With r²SCAN, we obtain for orthorhombic NaAl4W3Re4O27 in Pmc2_1 (wavelength: 633, thickness: 10) a red–green coordinate a* of 9, a CIELAB b* of -19, a chroma in the L*a*b* color space of 21, a total solar absorptance of a smooth, flat surface of 53 %, a visible light transmittance of a film 10 nm thick of 94 % and a hyperbolic bandwidth of 0.38 eV.
With r²SCAN, we obtain for rhombohedral Cu3ZnMnS5 in R3m (wavelength: 555, thickness: 200) a red–green coordinate a* of 32, a CIELAB b* of -22, a chroma in the L*a*b* color space of 39, a total solar absorptance of a smooth, flat surface of 49 % and a visible light transmittance of a film 200 nm thick of 27 %.